Computed values

Sr₂Rh₃Ir₂B₄ [Fmmm, #69] by r2SCAN -> single-crystal elastic constant C44 83.9 GPa, single-crystal elastic constant C55 86.7 GPa, single-crystal elastic constant C66 81.0 GPa
Y6Sb5S [C2/m] by r²SCAN+rVV10 -> single-crystal elastic constant C44 58.2 GPa, single-crystal elastic constant C55 59.3 GPa, single-crystal elastic constant C66 44.7 GPa, single-crystal elastic constant C15 -19.8 GPa, single-crystal elastic constant C25 19.4 GPa, single-crystal elastic constant C35 0.4 GPa
Mg₁₅Cu [P6̄m2, #187] by r2SCAN -> single-crystal elastic constant C11 71.3 GPa, single-crystal elastic constant C12 31.2 GPa, single-crystal elastic constant C13 24.4 GPa, single-crystal elastic constant C33 77.5 GPa, single-crystal elastic constant C44 25.2 GPa
CaAlSn [P6₃/mmc, #194] by r2SCAN -> single-crystal elastic constant C11 109 GPa, single-crystal elastic constant C12 38.5 GPa, single-crystal elastic constant C13 22.7 GPa, single-crystal elastic constant C33 59.9 GPa, single-crystal elastic constant C44 35.2 GPa
RhSi₂ [Cmce, #64] by r2SCAN -> single-crystal elastic constant C44 61.4 GPa, single-crystal elastic constant C55 95.5 GPa, single-crystal elastic constant C66 94.4 GPa
Sr₃Rh₂Sn₄ [C2/m, #12] by r2SCAN -> single-crystal elastic constant C46 1.5 GPa
La₄PdPTe₂ [P2/m, #10] by r²SCAN+rVV10 -> single-crystal elastic constant C46 8.9 GPa
Li₂InGaTe₄ [I4̄, #82] by r²SCAN+rVV10 -> single-crystal elastic constant C16 -0.3 GPa
SeO2 [P42/mbc] by r²SCAN+rVV10 -> single-crystal elastic constant C11 39.6 GPa, single-crystal elastic constant C12 25.2 GPa, single-crystal elastic constant C13 6.6 GPa, single-crystal elastic constant C33 152 GPa, single-crystal elastic constant C44 9.8 GPa, single-crystal elastic constant C66 9.3 GPa
Dy₂Ni₂Al [Immm, #71] by r2SCAN -> single-crystal elastic constant C44 22.7 GPa, single-crystal elastic constant C55 36.4 GPa, single-crystal elastic constant C66 55.9 GPa
K₂Be₂Si₃O₉ [P2₁/c, #14] by r2SCAN -> single-crystal elastic constant C44 62.4 GPa, single-crystal elastic constant C55 45.7 GPa, single-crystal elastic constant C66 51.3 GPa, single-crystal elastic constant C15 -19.2 GPa, single-crystal elastic constant C25 1.0 GPa, single-crystal elastic constant C35 -6.2 GPa
Ca₂Pd₅In [I4/mmm, #139] by r2SCAN -> single-crystal elastic constant C11 160 GPa, single-crystal elastic constant C12 59.1 GPa, single-crystal elastic constant C13 88.4 GPa, single-crystal elastic constant C33 143 GPa, single-crystal elastic constant C44 59.5 GPa, single-crystal elastic constant C66 41.1 GPa
MgV₂O₂F₆ [P1, #1] by r²SCAN+U -> single-crystal elastic constant C44 23.2 GPa, single-crystal elastic constant C55 21.5 GPa, single-crystal elastic constant C66 56.4 GPa, single-crystal elastic constant C14 0.7 GPa, single-crystal elastic constant C15 2.0 GPa, single-crystal elastic constant C16 -10.3 GPa
Rh₂CuAl₃ [P4/mmm, #123] by r2SCAN -> single-crystal elastic constant C11 303 GPa, single-crystal elastic constant C12 126 GPa, single-crystal elastic constant C13 136 GPa, single-crystal elastic constant C33 262 GPa, single-crystal elastic constant C44 121 GPa, single-crystal elastic constant C66 116 GPa
Ti₂Nb₂Mo₃ [C2/m, #12] by r2SCAN -> single-crystal elastic constant C44 45.9 GPa, single-crystal elastic constant C55 66.0 GPa, single-crystal elastic constant C66 75.4 GPa, single-crystal elastic constant C15 -14.5 GPa, single-crystal elastic constant C25 -2.1 GPa, single-crystal elastic constant C35 15.6 GPa
C₁₄H₁₈Ag₂I₄N₂ [P1̄, #2] by r²SCAN+rVV10 -> single-crystal elastic constant C45 3.1 GPa, single-crystal elastic constant C46 1.9 GPa, single-crystal elastic constant C56 0.4 GPa